Q: What does HSE06 give for tetragonal KRb₃S₂ (P4̄m2, No. 115)?
A: The unit cell volume is 228.5 Å³ and the number of atoms in the cell is 6.

Task: estimate the MACE-MPA-0 (machine-learned potential) result for tetragonal YLaBa₈S₁₀ (P4, No. 75).
Answer: unit cell volume (Z = 1) 627.5 Å³

Task: estimate the r2SCAN result for AcGaGe (P6/mmm).
Answer: unit cell volume 155.2 Å³, number of formula units Z 2 and volume per atom 25.86 Å³

Task: estimate the MACE-MPA-0+D3(BJ) (machine-learned potential) result for rhombohedral Zn₃MgS₂Se₂ (R3m, No. 160).
Answer: unit cell volume (hexagonal axes) 525.7 Å³, number of atoms in the cell 24 and volume per atom 21.91 Å³

Task: estimate the r2SCAN result for tetragonal AlLaCaO₄ (I4mm, No. 107).
Answer: unit cell volume 169.0 Å³ and number of atoms in the cell 14

Q: What does EAM (force field) give for tetragonal TiZr (P4/mmm, No. 123)?
A: The unit cell volume is 40.53 Å³, the number of atoms in the cell is 2 and the volume per atom is 20.26 Å³.

Task: estimate the r2SCAN+U result for monoclinic MnCoNd₂O₆ (P2₁/c, No. 14).
Answer: unit cell volume 232.0 Å³, number of formula units Z 2 and volume per atom 11.60 Å³

Q: What does r2SCAN+D4 give for hexagonal W₂SeS₃ (P6₃/mmc, No. 194)?
A: The unit cell volume is 453.4 Å³ and the number of formula units Z is 4.

Q: What does r2SCAN give for rhombohedral Co₉Zr₂Tb (R3̄m, No. 166)?
A: The unit cell volume (hexagonal axes, 36 atoms) is 494.6 Å³.

Task: estimate the r2SCAN result for α-KHF2 (I4/mcm).
Answer: unit cell volume 210.8 Å³ and number of formula units Z 4

Task: estimate the PBEsol result for orthorhombic Ga₄Pt (Ccce, No. 68).
Answer: unit cell volume (20 atoms) 350.6 Å³ and volume per atom 17.53 Å³

Task: estimate the PET-MAD-S 1.6 (machine-learned potential) result for CaWO4 (I41/a).
Answer: unit cell volume 312.7 Å³, number of formula units Z 4 and volume per atom 13.03 Å³

Q: What does PET-OMat-S (machine-learned potential) give for cubic MnAl (manganese aluminum) (Pm3̄m, No. 221) (remark: not the ground state)?
A: The unit cell volume is 25.32 Å³ and the number of atoms in the cell is 2.

Q: What does r2SCAN+rVV10 give for rhombohedral ScSiTe₃ (R3̄, No. 148)?
A: The unit cell volume (hexagonal axes) is 919.8 Å³, the number of atoms in the cell is 30 and the volume per atom is 30.66 Å³.

Q: What does PET-OMAD-S (machine-learned potential) give for tetragonal PbSnSeTe (P4/mmm, No. 123)?
A: The unit cell volume is 119.8 Å³, the number of atoms in the cell is 4 and the volume per atom is 29.96 Å³.

Q: What does EAM (force field) give for monoclinic Al₆WMoTi₄ (C2/m, No. 12)?
A: The unit cell volume is 418.0 Å³, the number of formula units Z is 2 and the volume per atom is 17.42 Å³.

Task: estimate the TM result for ScAlO3 (R-3).
Answer: unit cell volume (hexagonal axes) 303.9 Å³ and number of atoms in the cell 30

Task: estimate the WC result for half-Heusler BiNiY.
Answer: unit cell volume (12 atoms) 261.4 Å³

Q: What does r2SCAN give for trigonal Zn₂Ca₂O₂SeTe (P3m1, No. 156)?
A: The unit cell volume (Z = 1) is 160.2 Å³ and the volume per atom is 20.02 Å³.

Task: estimate the SevenNet-0+D3(BJ) (machine-learned potential) result for cubic SrBaF₄ (Fd3̄m, No. 227).
Answer: unit cell volume 1779 Å³ and number of formula units Z 16

Q: What does PBEsol give for NiSi2 (Fm-3m)?
A: The unit cell volume is 156.6 Å³ and the number of atoms in the cell is 12.

Task: estimate the r2SCAN result for Hf2TaPt6 (P4/mmm).
Answer: unit cell volume 585.4 Å³ and number of formula units Z 4

Q: What does r2SCAN give for orthorhombic Bi₂NiIn₂Ag (F222, No. 22)?
A: The unit cell volume (24 atoms) is 543.6 Å³.

Task: estimate the r2SCAN result for YAu2Sn2 (P4/nmm).
Answer: unit cell volume 235.0 Å³ and number of formula units Z 2

Q: What does PET-OMat-S (machine-learned potential) give for tetragonal UAsTe (P4/nmm, No. 129)?
A: The unit cell volume (6 atoms) is 151.4 Å³ and the volume per atom is 25.23 Å³.

Q: What does r2SCAN give for tetragonal In₂Ru₄Lu₃Y₃ (I4/mmm, No. 139)?
A: The unit cell volume (24 atoms) is 508.3 Å³.

Task: estimate the r2SCAN result for β-molybdenum diboride.
Answer: unit cell volume (hexagonal axes) 164.2 Å³, number of formula units Z 6 and volume per atom 9.120 Å³

Task: estimate the r2SCAN result for orthorhombic HfScLaO₅ (Pbam, No. 55).
Answer: unit cell volume 441.9 Å³ and number of atoms in the cell 32

Task: estimate the HSE06 result for monoclinic Tl₂Li₂SiS₆ (Cc, No. 9).
Answer: unit cell volume (Z = 4) 1012 Å³ and volume per atom 23.00 Å³

Q: What does r2SCAN give for Li9Al4 (C2/m)?
A: The unit cell volume is 435.0 Å³ and the number of atoms in the cell is 26.

Q: What does r2SCAN give for cubic IrLaH₆ (Pa3̄, No. 205)?
A: The unit cell volume (32 atoms) is 302.4 Å³.

Task: estimate the r2SCAN result for rhombohedral SiOS (R3̄, No. 148).
Answer: unit cell volume (hexagonal axes) 1155 Å³ and number of atoms in the cell 54